First-principles data

TiMnCuBe3 (R3m) was studied in r2SCAN, where its unit cell volume (hexagonal axes) equals 192.8 Å³, its number of formula units Z equals 3 and its volume per atom equals 10.71 Å³.
MgZnSb2O7 (C2) was studied in r2SCAN, where its volume of the unit cell (22 atoms) equals 303.6 Å³.